compound; symmetry; method; remark; result
CdIn2S4; I-4; PBEsol; -; "volume of the unit cell 353.1 Å³; number of formula units Z 2"
LiAgGaBO4; I-4; SevenNet-l3i5 (machine-learned potential); -; "cell volume 168.8 Å³; number of atoms in the cell 16"
AgCuZnSiSe4; I-4; PBEsol; -; cell volume (16 atoms) 353.7 Å³
SnBi2As; C2/m; MACE-MPA-0 (machine-learned potential); doubtful: it relaxed to a cell whose proportions differ from the given one's by over 8%; cell volume V (Z = 2) 235.9 Å³
MoRh2Cu; Pmmm; r²SCAN; -; "unit cell volume 54.56 Å³; number of formula units Z 1"
Ba3PbF8; Pm-3m; BLYP; -; unit-cell volume (Z = 1) 246.4 Å³
NaNi3AlO5; P2_1/m; r²SCAN; -; "unit-cell volume (Z = 2) 185.4 Å³; volume per atom 9.270 Å³"
Ca5(BO3)3F; Cm; vdW-DF3-opt2; -; volume of the unit cell (36 atoms) 450.0 Å³
barium titanium selenide; Pm-3m; r²SCAN; -; "volume of the unit cell 129.1 Å³; number of formula units Z 1"
PdPt3Ag; C2/c; PBEsol; -; unit cell volume (20 atoms) 303.1 Å³
InGaAsSb; R3m; PBEsol; -; "cell volume (hexagonal axes) 340.8 Å³; number of formula units Z 3"
RbSeO2F; Pc; r²SCAN; -; "unit cell volume 183.8 Å³; number of formula units Z 2"